Simulation summary

According to r2SCAN, AgBOF2 (space group P21/c) has a hole mass (along b) of 16 m_e and a hole mass (at 2° from a) of 19 m_e.
According to r2SCAN+U, NbCrF₆ (space group P1̄, No. 2) has an electron mass (at 8° from the normal to the ac plane) of 3.7 m_e, an electron mass (at 8° from [101]) of 14 m_e and an electron mass (at 7° from [10−1]) of 47 m_e.